PdNiSb (F-43m)
functional: PBEsol+DMFT
Sommerfeld coefficient γ: 5.193 mJ/(mol K²)

Ti5Ir7 intermetallic (#164)
functional: PBEsol+DMFT
Sommerfeld coefficient γ: 39.12 mJ/(mol K²)

YbFeGe (C2/m)
functional: DFT-r2SCAN
ΔE_hull: 233 meV per atom
cohesive energy E_c: 3.84 eV atom⁻¹
electronic density of states at the Fermi level N(E_F): 1.09 per eV per atom
bare electronic specific heat coefficient γ: 7.68 mJ/(mol K²)
mass density: 8.57 g/cm^3
formation energy E_f calculated with spin–orbit coupling (SOC): -0.334 eV atom⁻¹

vanadium manganese arsenide (VMn2As) (#225), (110) surface plane, 4.0 Å thick layer
functional: PBEsol+DMFT
Sommerfeld coefficient γ: 43.72 mJ/(mol K²)

MnCoZn intermetallic (#107)
functional: DFT-r2SCAN
ΔE_hull: 45 meV per atom
cohesive energy E_c: 3.25 eV atom⁻¹
electronic density of states at the Fermi level N(E_F): 0.45 per eV per atom
bare electronic specific heat coefficient γ: 3.15 mJ/(mol K²)
mass density: 7.92 g/cm^3

CoCuSn2 (P-6m2), (11-20) surface, 4.0 Å film
functional: PBEsol+DMFT
Sommerfeld coefficient γ: 10.612 mJ/(mol K²)

magnesium ruthenium cobalt carbide (MgRu2CoC) (#123)
functional: PBEsol+DMFT
Sommerfeld coefficient γ: 19.680 mJ/(mol K²)

Ti4NbCo intermetallic (#123), sheared by +4.5% between the [001] and [100] axes
functional: PBEsol+DMFT
Sommerfeld coefficient γ: 20.832 mJ/(mol K²)

Mg (P63/mmc)
functional: DFT-r2SCAN
ΔE_hull: 14 meV per atom
cohesive energy E_c: 1.70 eV atom⁻¹
electronic density of states at the Fermi level N(E_F): 0.44 per eV per atom
bare electronic specific heat coefficient γ: 1.03 mJ/(mol K²)
mass density: 1.78 g/cm^3
measured: Mg (hcp, P63/mmc): cohesive energy = 1.52 eV per atom; Mg (hex, P63/mmc): Sommerfeld coefficient = 1.3 mJ/(mol K²); Mg (phase not stated): density = 1.74 g/cm³ (hexagonal)

RhPd intermetallic (#166)
functional: DFT-r2SCAN
ΔE_hull: 44 meV per atom
cohesive energy E_c: 4.73 eV atom⁻¹
electronic density of states at the Fermi level N(E_F): 1.75 per eV per atom
bare electronic specific heat coefficient γ: 8.24 mJ/(mol K²)
mass density: 12.14 g/cm^3

tetragonal palladous oxide (PdO)
functional: PBEsol+DMFT
Sommerfeld coefficient γ: 1.052 mJ/(mol K²)

C4 Ni3 O12 Rb1 (#155)
functional: r2SCAN+U
ΔE_hull: 88 meV per atom
electronic density of states at the Fermi level N(E_F): 0.26 per eV per atom
bare electronic specific heat coefficient γ: 12.0 mJ/(mol K²)
mass density: 3.92 g/cm^3

Bi2CuPtO6 (P21/c)
functional: DFT-r2SCAN
isochoric molar heat capacity at 50 K: 46 J/(mol K)
isochoric molar heat capacity at 100 K: 96 J/(mol K)
isochoric molar heat capacity at 200 K: 167 J/(mol K)
isochoric molar heat capacity at 298 K: 202 J/(mol K)
isochoric molar heat capacity at 600 K: 235 J/(mol K)
isochoric molar heat capacity at 1000 K: 244 J/(mol K)

yttrium gallium aluminum carbide (Y2GaAlC) (#123)
functional: DFT-r2SCAN
ΔE_hull: 75 meV per atom
cohesive energy E_c: 5.00 eV atom⁻¹
electronic density of states at the Fermi level N(E_F): 0.22 per eV per atom
bare electronic specific heat coefficient γ: 2.60 mJ/(mol K²)
mass density: 4.94 g/cm^3

NaCo(SO4)F·2H2O (#11)
functional: r2SCAN+U
isochoric molar heat capacity at 50 K: 41 J/(mol K)
isochoric molar heat capacity at 100 K: 95 J/(mol K)
isochoric molar heat capacity at 200 K: 165 J/(mol K)
isochoric molar heat capacity at 298 K: 209 J/(mol K)
isochoric molar heat capacity at 600 K: 270 J/(mol K)
isochoric molar heat capacity at 1000 K: 301 J/(mol K)

BaCa2Bi2 (P-3m1)
functional: r2SCAN+rVV10
isochoric molar heat capacity at 50 K: 67.0 J/(mol K)
isochoric molar heat capacity at 100 K: 101.0 J/(mol K)
isochoric molar heat capacity at 200 K: 117.5 J/(mol K)
isochoric molar heat capacity at 298 K: 121.5 J/(mol K)
isochoric molar heat capacity at 600 K: 124.0 J/(mol K)
isochoric molar heat capacity at 1000 K: 124.5 J/(mol K)